At the r²SCAN level, Sn2Ni2ScLa (No. 164) shows a volume-specific absorption cross-section σ_abs/V of a small sphere in H₂O (400–700 nm) of 16 μm²/μm³ and a volume-specific absorption cross-section σ_abs/V of a small sphere in H₂O (700–1350 nm) of 7.4 μm²/μm³.